Calculated properties

2H-BaMnO3 in P63/mmc by HSE (remark: other calculations of this phase find no net moment) => net magnetisation per formula unit 3.0 μB
CrNi2PtN in P4/mmm by HSE (remark: another spin order may be lower) => net magnetisation per formula unit 4.88 μB